First-principles data

We ran DFT-HSE06 on Ba3Sc2ZrS5O4 (space group P1) and found that its volume of the conventional unit cell (15 atoms) is 310.3 Å³.
When tetragonal MgCuAgAu (space group #129) is calculated with DFT-r2SCAN, the volume of the unit cell is 127.0 Å³ and the number of atoms in the cell is 8.